Li5AmO6 in C2/m | r2SCAN | average QTAIM charge of Li 0.90 e | average QTAIM charge of Am 2.53 e | average QTAIM charge of O -1.17 e